Simulation summary

- Ta<sub>2</sub>V<sub>3</sub>Ge (P6<sub>3</sub>/mmc, #194): r2SCAN average QTAIM atomic volume of Ta 17.3 Å³, average QTAIM atomic volume of V 12.3 Å³, average QTAIM atomic volume of Ge 17.8 Å³
- Ga<sub>3</sub>PAsSb (Imm2, #44): HSE06 theoretical minimum direct band gap 1.065 eV
- amorphous Zn<sub>0.79</sub>In<sub>0.12</sub>Ga<sub>0.09</sub>O<sub>x</sub>: r2SCAN with HSE06's shift (remark: a learned potential made the glass) real part of the refractive index at 633 nm 2.077
- Ag2CdSnSe2S2 (Fmm2): r2SCAN+rVV10 electron effective mass along [100] 0.083 m₀, electron mass parallel to the b-axis 0.090 m₀, electron effective mass along c 0.12 m₀
- CsCrH2F6 (C2/c): HSE06 largest unsigned sphere-projected magnetic moment among chromium sites 2.40 μ_B
- Ti3Nb3B4 (Amm2): r2SCAN shear modulus 148 GPa, Young's modulus (Y) 361 GPa, Poisson's ratio σ 0.22, density 6.36 g/cc, bulk modulus B 214 GPa, A<sub>U</sub> 0.11
- Zr<sub>2</sub>TiIn<sub>2</sub> (C2/m, #12): r2SCAN ρλ figure of merit along the worst transport axis 42.3 ×10⁻¹⁶ Ω m²
- Cd<sub>2</sub>SeS (P-4m2, #115), iron dopant on a cadmium site (FeCd): r2SCAN+rVV10 with HSE06 band edges emission linewidth at room temperature for hole capture by the 0 charge state 0.27 eV